Simulation summary

formula & space group & theory & remark & enthalpy of mixing ΔH$_{mix}$ from the R-3m end members MgHgS$_2$ and MgCdS$_2$ [meV/atom] \\
\hline
Mg$_3$CdHg$_2$S$_6$ & C2/m & HSE06 & doubtful: it includes the strain energy of another functional's geometry & -1.553 \\